{"compound": "Ta5Mn", "space_group": "Cmmm", "method": "DFT (r2SCAN)", "unit cell volume [Å³]": 201.9, "number of formula units Z": 2}
{"compound": "cubic CdZr3C", "space_group": "Pm-3m", "method": "DFT (PBEsol)", "cell volume V [Å³]": 92.55, "number of atoms in the cell": 5}
{"compound": "L12 Pt3Lu", "method": "DFT (r2SCAN)", "unit cell volume [Å³]": 66.57, "number of atoms in the cell": 4}
{"compound": "monoclinic Ti4PbO9", "space_group": "C2", "method": "SG4", "conventional cell volume (28 atoms) [Å³]": 377.7}
{"compound": "cubic Mn3PN4", "space_group": "P-43m", "method": "DFT (r2SCAN)", "unit cell volume (8 atoms) [Å³]": 86.80}
{"compound": "monoclinic In2Cu3Pd4", "space_group": "C2/m", "method": "DFT (r2SCAN)", "cell volume [Å³]": 268.5, "number of atoms in the cell": 18}
{"compound": "orthorhombic B5N2P2As", "space_group": "Imm2", "method": "DFT (r2SCAN)", "conventional cell volume [Å³]": 190.8, "number of atoms in the cell": 20}
{"compound": "wurtzite AlN", "method": "SCAN", "conventional cell volume [Å³]": 41.64, "number of formula units Z": 2, "volume per atom [Å³]": 10.41}
{"compound": "Y3Rh3InSn2", "space_group": "Amm2", "method": "DFT (r2SCAN)", "cell volume [Å³]": 378.4, "number of atoms in the cell": 18}
{"compound": "rhombohedral Nb8K7O24", "space_group": "R3m", "method": "DFT (r2SCAN)", "unit cell volume (hexagonal axes, Z = 3) [Å³]": 1547, "volume per atom [Å³]": 13.22}
{"compound": "Cs2FeO(PO4)", "space_group": "Ama2", "method": "r2SCAN+U", "unit cell volume [Å³]": 712.8, "number of atoms in the cell": 36}
{"compound": "tetragonal CuPt2Zr", "space_group": "I4/mmm", "method": "HISS", "conventional cell volume (Z = 2) [Å³]": 124.2, "volume per atom [Å³]": 15.53}
{"compound": "orthorhombic ZrW2N3", "space_group": "Immm", "method": "SevenNet-0 (machine-learned potential)", "remark": "doubtful: it relaxed to a cell whose proportions differ from the given one's by over 8%", "cell volume V (Z = 2) [Å³]": 127.7, "volume per atom [Å³]": 10.64}
{"compound": "hexagonal GaN", "space_group": "P-6m2", "method": "DFT (LDA)", "volume of the conventional unit cell (2 atoms) [Å³]": 19.65, "volume per atom [Å³]": 9.823}
{"compound": "tetragonal MoW5", "space_group": "P4/mmm", "method": "DFT (r2SCAN)", "conventional cell volume [Å³]": 95.55, "number of atoms in the cell": 6}
{"compound": "tetragonal AlGa4Co5", "space_group": "P4/mmm", "method": "PET-OMat-S (machine-learned potential)", "unit-cell volume [Å³]": 119.0, "number of formula units Z": 1}
{"compound": "tetragonal PbMg2SbBr3", "space_group": "P4/mmm", "method": "DFT (LDA)", "unit cell volume [Å³]": 198.1, "number of formula units Z": 1}
{"compound": "trigonal CsVS2O8", "space_group": "P-3", "method": "r2SCAN+U", "cell volume V [Å³]": 183.6, "number of formula units Z": 1}
{"compound": "monoclinic YLa3Cs2Cl14", "space_group": "P21/m", "method": "r2SCAN+rVV10", "unit-cell volume (40 atoms) [Å³]": 1218}
{"compound": "rhombohedral Pd8PtBa3", "space_group": "R-3m", "method": "hybrid DFT (HSE06)", "volume of the conventional unit cell (hexagonal axes, 36 atoms) [Å³]": 735.6}
{"compound": "Heusler SnPd2Y", "method": "r2SCAN+SOC", "unit-cell volume (Z = 4) [Å³]": 307.6}
{"compound": "Ag5Au4Zn2", "space_group": "P2/m", "method": "DFT (r2SCAN)", "cell volume V (11 atoms) [Å³]": 188.4}
{"compound": "tetragonal CuO", "space_group": "P42/mmc", "method": "DFT (PBE)", "unit cell volume (4 atoms) [Å³]": 44.72, "volume per atom [Å³]": 11.18}
{"compound": "monoclinic ScFe2SbS5", "space_group": "P21/m", "method": "HSE06+D3", "cell volume (18 atoms) [Å³]": 380.3, "volume per atom [Å³]": 21.13}